Compound  Space group  Theory  Remark  Intrinsic S at T = 600 K (DOS scattering model) [μV K⁻¹]  Intrinsic S at T = 900 K (DOS scattering model) [μV K⁻¹]
Ba<sub>2</sub>Ag<sub>2</sub>AsP  P-6m2, No. 187  HSE06 with spin–orbit coupling  -  606  413
Ag3VO4  I-42m  r2SCAN with spin–orbit coupling  The undoped crystal's own electrons and holes change the coefficient by 10 μV/K or more up to 10¹⁸ per cm³ at 600 K and up to 10¹⁹ at 900 K, and the second set's often at heavier doping and lower temperature too. Those values, of which some even have their sign reversed, hang on the gap, and on giving electrons and holes the same relaxation time. r2SCAN usually makes a gap too narrow. HSE06 gives these bands a gap of 1.98 eV  -710  -484